r2SCAN run on rhombohedral TlSc3(BO3)4 (R32), at 300 K finished: phonon frequency at 50% of cumulative κ_lat (grain size 100 nm) = 120 cm^-1, phonon frequency at 90% of cumulative κ_lat (grain size 100 nm) = 305 cm^-1
r2SCAN run on SrPd2Zn3 (P6/mmm) finished: ε_2^inter(3 eV) = 5.8, ε_2^inter(5 eV) = 5.2